| crystal | space group | method | energy above hull (E_hull) [meV per atom] | cohesive energy per atom [eV per atom] | density [g/cc] |
|---|---|---|---|---|---|
| rhombohedral CaGeS3O12 | R3c | r²SCAN | 4 | 4.61 | 2.92 |
| orthorhombic ScCuLa2Se5 | Cmc21 | r²SCAN | 0.0 | 5.05 | 6.01 |
| triclinic Cu3O3F | P-1 | r²SCAN | 108 | 3.85 | 5.85 |
| Ba9Ge4O | I4/m | r²SCAN | 31 | 3.54 | 5.03 |